DFT results

DFT-LDA gives CO2 (P42/mnm) a unit-cell volume of 72.63 Å³ and a number of atoms in the cell of 6. r2SCAN+rVV10 predicts that AlHgSiSb3 (C2221) has a volume of the unit cell of 2128 Å³ and a number of atoms in the cell of 72. DFT-LDA gives W2Mo2Se7S (Cm) a unit cell volume of 463.9 Å³ and a number of atoms in the cell of 24. MS2 gives Ca4H5F3 (P-43m) a unit cell volume of 160.8 Å³ and a number of formula units Z of 1. r²SCAN gives Re4MoC3 (P-6m2) a cell volume V (8 atoms) of 89.76 Å³. SevenNet-0 (machine-learned potential) gives TeO3 (R-3c) a unit cell volume (hexagonal axes, Z = 6) of 290.3 Å³. r²SCAN gives Al4Cr (I4/m) (remark: doubtful: it relaxed to a cell whose proportions differ from the given one's by over 8%) a unit-cell volume (10 atoms) of 149.0 Å³. r2SCAN+D4 gives Bi4Pt3 (P-3m1) a unit cell volume of 171.4 Å³, a number of atoms in the cell of 7 and a volume per atom of 24.48 Å³. MS-B86bl predicts that ZnFe3 (Pm-3m) has a unit-cell volume (4 atoms) of 47.93 Å³ and a volume per atom of 11.98 Å³. r²SCAN gives Pt5Co (Amm2) a unit cell volume (Z = 2) of 179.4 Å³. r²SCAN predicts that Ga3AlP4 (P-43m) has a unit cell volume of 164.6 Å³, a number of formula units Z of 1 and a volume per atom of 20.57 Å³. r²SCAN gives B2CO (Amm2) a unit cell volume (8 atoms) of 58.00 Å³. r2SCAN+D3 gives Be2N (R-3m) a unit-cell volume (hexagonal axes, Z = 3) of 73.53 Å³ and a volume per atom of 8.170 Å³. r2SCAN+U gives In16Mn7CdO32 (Cm) a cell volume of 1491 Å³ and a number of atoms in the cell of 112. GGA-PBEsol predicts that Sb4CuNiC2S4 (Cm) has a unit cell volume of 439.6 Å³, a number of formula units Z of 2 and a volume per atom of 18.32 Å³. r2SCAN+rVV10 gives Ni2YGe2 (I4/mmm) a cell volume V (Z = 2) of 157.4 Å³ and a volume per atom of 15.74 Å³. HISS predicts that Hf2RhNi (P4/mmm) has a cell volume (Z = 1) of 65.90 Å³ and a volume per atom of 16.48 Å³. SevenNet-l3i5 (machine-learned potential) gives AgW (Cmmm) a unit cell volume of 65.93 Å³, a number of atoms in the cell of 4 and a volume per atom of 16.48 Å³. r²SCAN predicts that MnCdCl2 (C2/m) has a unit-cell volume of 218.1 Å³ and a number of atoms in the cell of 8. HSE06+D3 gives TeAsI (P3m1) a unit cell volume of 94.08 Å³ and a number of atoms in the cell of 3. r2SCAN+U gives FeNa2O3 (Cmc21) a volume of the unit cell of 329.5 Å³ and a number of formula units Z of 4. HSE gives AlPd7 (I4/mmm) a cell volume V (Z = 2) of 235.3 Å³. GGA-PBE predicts that BaGeO3 (P63mc) has a volume of the conventional unit cell of 149.4 Å³ and a number of atoms in the cell of 10. r²SCAN gives Pa2BiO2 (I4/mmm) a unit cell volume of 200.0 Å³ and a number of atoms in the cell of 10.